{"formula": "Ir2Si3", "sg": "P63/mmc", "xc": "PET-OMat-S (machine-learned potential)", "G_Hill [GPa]": 56.70, "VRH-averaged elastic modulus E [GPa]": 154.5, "single-crystal elastic constant C11 [GPa]": 234.8, "single-crystal elastic constant C12 [GPa]": 182.6, "single-crystal elastic constant C13 [GPa]": 116.8, "single-crystal elastic constant C33 [GPa]": 390.2}
{"formula": "Rb6Cl5F", "sg": "C2/m, monoclinic", "xc": "r²SCAN+rVV10", "EFG tensor eigenvalue V_zz for F [×10²¹ V/m²]": 0.083, "electric field gradient asymmetry η at the fluorine nucleus": 0.16}
{"formula": "Zn2Ag4Ca", "sg": "I4/mmm, tetragonal", "xc": "r²SCAN", "dimensionless electron–phonon coupling (EPC) strength λ": 0.39, "relative contribution of the three lowest phonon branches to λ [%]": 31, "superconducting transition temperature [K]": 0.13, "T_c^aniso [K]": 0.15, "critical temperature T_c estimated with McMillan's equation [K]": 0.16, "Allen-Dynes superconducting critical temperature [K]": 0.16}
{"formula": "Ti7Ca2O16", "sg": "R-3, rhombohedral", "case": "(02-21)-oriented surface, outermost layer O, subsurface 3 O and Ti, from the bulk band edges", "xc": "r²SCAN", "surface ionization potential [eV]": 6.9}
{"formula": "Y3ONS2", "sg": "C2/m, monoclinic", "case": "hole-type charge carriers", "xc": "r²SCAN + spin-orbit coupling", "(S²σ/τ)_max at T = 300 K [×10¹⁰ W/(m K² s)]": 6.9, "(S²σ/τ)_max at T = 600 K [×10¹⁰ W/(m K² s)]": 17, "(S²σ/τ)_max at T = 900 K [×10¹⁰ W/(m K² s)]": 23}
{"formula": "ZrRb3Te3", "sg": "C2/m, monoclinic", "xc": "r²SCAN+rVV10", "convex hull distance ΔE_hull [meV per atom]": 31, "atomization energy per atom [eV/atom]": 3.46, "mass density [g/cc]": 4.02, "ΔH_f (incl. SOC) [eV/atom]": -1.167}
{"formula": "GeHSe", "sg": "Immm, orthorhombic", "xc": "r²SCAN+rVV10", "m_e* along b [m_e]": 0.12, "electron m* (∥ a) [m_e]": 0.16, "m_e*[001] [m_e]": 4.6}
{"formula": "NdS", "sg": "Fm-3m, cubic", "xc": "r²SCAN", "density of states at the Fermi level [per eV per atom]": 0.45}